First-principles data

BaIr4Se8 (C2/m, no. 12) by HSE06 -> computed direct band gap 1.61 eV, computed energy gap including spin-orbit interaction 1.43 eV, computed min. direct gap (incl. SOC) 1.57 eV
Hf3MnRuAlO (F-43m, no. 216), double counting: fixed, bands: pbesol, kelvin: 600 by PBEsol+DMFT at 600 K with a fixed double counting -> proportion of states on the magnetic ions at the poorer edge of the DMFT band gap, defined as 0 if the gap is absent or set by a broad band 0.00 %
La2Sn2O5Se2 (I4/mmm, no. 139) by MACE-MPA-0+D3(BJ) (machine-learned potential) -> Hill shear modulus 40.82 GPa, Hill-averaged Young's modulus 104.9 GPa, elastic modulus C11 147.7 GPa, elastic modulus C12 40.85 GPa, elastic modulus C13 58.06 GPa, elastic modulus C33 123.8 GPa
KTaMoO6 (P3) by r2SCAN -> average electron effective mass 12.00 m_0
AgScIrPt (F-43m) by PBEsol -> minimum optical phonon frequency ω_min at the Γ point (imaginary modes negative) 101.9 cm-1
amorphous C95H5 at 3.152 g/cm³ by r2SCAN+rVV10 (remark: a learned potential made the glass) -> Young's modulus 761.128 GPa, average coordination number 3.761, bond length (mean) 1.521 Å, energy of formation 0.572 eV atom⁻¹, pressure P 13.414 GPa
Cs2ZnO2 (P21/c, no. 14) by r2SCAN shifted to the HSE06 gap -> photon energy at which the direct absorption coefficient reaches 1 μm⁻¹ 3.31 eV, computed onset–gap separation (E_onset − E_gap) 0.18 eV, photon energy at which the direct absorption coefficient reaches 10 μm⁻¹ 4.51 eV, direct contribution to the absorption coefficient at 589 nm 0.00 per μm, ideal solar cell efficiency for a 0.5 μm thick absorber with direct absorption only 2.1 %
AgCuIn2S4 (I-42m, no. 121) by r2SCAN -> single-crystal elastic constant C11 85.1 GPa, single-crystal elastic constant C12 62.4 GPa, single-crystal elastic constant C13 58.1 GPa, single-crystal elastic constant C33 80.8 GPa, single-crystal elastic constant C44 29.0 GPa, single-crystal elastic constant C66 32.5 GPa
Mg2TaO3 (C2/m, no. 12) by LAK (remark: doubtful: a missing or small moment may come from starting with too little spin, or none) -> average DOS within approximately ±0.4 eV of the Fermi level 0.294 states/eV per atom
SrAg2S2 (P-3m1, no. 164) by LDA -> average electron effective mass 0.14 m_0
HgP2 (Pna21), C on P's site, site 4a at 0.01 0.73 0.15, in the growth that favours it most by r2SCAN with HSE06 band edges -> defect formation enthalpy with the Fermi energy at midgap 2.19 eV
ZrPt5 (Cmmm, no. 65) by r2SCAN -> real part of the dielectric constant at a wavelength of 633 nm 5.7, imaginary part of the dielectric function at 633 nm 29
C18H26Lu2N2O20 (P-1, no. 2) by r2SCAN+rVV10 -> single-crystal elastic constant C45 -5.1 GPa, single-crystal elastic constant C46 3.0 GPa, single-crystal elastic constant C56 -3.3 GPa
LaNiO2 (P4/mmm) by r2SCAN+U -> d(log moment)/d(log volume) 0.42, K 152 GPa
BaLa2PdO5(100) slab (P4/mbm, no. 127), La-terminated, with 2 O beneath by r2SCAN -> position of filled surface states above the valence band edge 0.21 eV, unoccupied surface-state position below the conduction band edge 0.18 eV, mean in-plane tensile surface stress 0.3 N/m
YAg(SeO4)2 (R-3, no. 148) by HSE06 -> electronic contribution to the dielectric constant 3.06, refractive index 1.75, double refraction 0.009, reflectance R (hν < E_g) 0.074, α_e 16.3 Å³ per formula unit
TaNb2Sn (Ama2, no. 40) by r2SCAN -> elastic shear modulus 37.5 GPa, Young's modulus 105 GPa, Poisson ratio 0.40, ρ_calc 10.8 g cm⁻³, K 178 GPa, universal anisotropy index A^U 1.9
BaPuO2N (P4/mmm, no. 123) by r2SCAN -> unsigned on-site spin magnetic moment (Pu, w/ SOC) 2.84 μB
film of CuZn (110) on Sc2O3 (110) by r2SCAN+rVV10 -> separation between the metal and substrate slabs 2.17 Å
ReP3 (Pnma, no. 62) by r2SCAN -> formation energy from the elements -0.41 eV atom⁻¹
Pd5InGe (P4/mmm, no. 123) by r2SCAN -> bulk modulus 160 GPa
CaFe2PN (Cmcm, no. 63), temp. 600 K by r2SCAN -> 100 × F_cubic/F_harmonic at classical thermal displacements 23, 4ph percentage of the scattering rate of heat-carrying modes 6, percentage contribution of tunneling to thermal conductivity 3
BaNi2Cu (R3m) by r2SCAN -> width of the hyperbolic region 0.02 eV, average interband dielectric loss factor ε″ over the 800–2500 nm band 18
InSb3F18 (P-3c1, no. 165) by HSE06 -> computed energy gap including spin-orbit interaction 6.15 eV
KLaPbF6 (P3, no. 143) by SevenNet-0 (machine-learned potential) -> bulk modulus 46 GPa
Ba2Pd12Ge7 (P-6) by the RPA on formation and cohesion (on r2SCAN's orbitals) -> atomisation energy per atom within the random phase approximation (RPA) 4.08 eV atom⁻¹, ACFDT-RPA formation energy -0.58 eV atom⁻¹
cubic magnesium peroxide by r2SCAN -> formation energy from the elements -1.89 eV atom⁻¹ [observed: formation enthalpy -148.9 kcal/mol (298 K)]
Sr2CuSi(11-20) slab (R3m, no. 160), slab thickness = 6.2 Å by HSE06 -> computed E_gap 0.00 eV
NaLi3BaB6O12 (R-3, no. 148) by r2SCAN -> volume per atom 10.4 A^3/atom
single-layer GaTe/Nb2CS2 interface by r2SCAN+rVV10 -> unrelaxed separation energy per unit area 0.272 J/m^2, sheet-to-surface distance 3.446 Å, WF of the contact 5.941 eV, vacuum level shift on adding the 2D layer -0.678 eV
Hf4FeAl (P4/mcc, no. 124) by r2SCAN -> ⟨q_Bader⟩(Hf) 0.87 e, ⟨q_Bader⟩(Fe) -2.20 e, ⟨q_Bader⟩(Al) -1.27 e
CH5NaO6P2 (P21/c) by r2SCAN+rVV10 -> energy above the hull (EAH) 30 meV/atom, cohesive energy E_c 4.50 eV atom⁻¹, ρ_calc 2.19 g cm⁻³